DFT results

At the r2SCAN level, NiLaGe2 (Cmcm, no. 63) shows a volume-normalized absorption cross section of a small nanosphere in water (400–700 nm) of 16 μm²/μm³ and a volume-normalized absorption cross section of a small nanosphere in water (700–1350 nm) of 7.0 μm²/μm³.
According to r2SCAN, CaCuZn4 (Pmma) has a volume-normalized absorption cross section of a small nanosphere in water (400–700 nm) of 16 μm²/μm³ and a volume-normalized absorption cross section of a small nanosphere in water (700–1350 nm) of 3.2 μm²/μm³.
According to r2SCAN, ScY2Ca (P4/mmm, no. 123) has a volume-normalized absorption cross section of a small nanosphere in water (400–700 nm) of 29 μm²/μm³ and a volume-normalized absorption cross section of a small nanosphere in water (700–1350 nm) of 5.3 μm²/μm³.
At the r2SCAN level, GaCrMoC (P63mc, no. 186) shows a volume-normalized absorption cross section of a small nanosphere in water (400–700 nm) of 11 μm²/μm³ and a volume-normalized absorption cross section of a small nanosphere in water (700–1350 nm) of 4.0 μm²/μm³.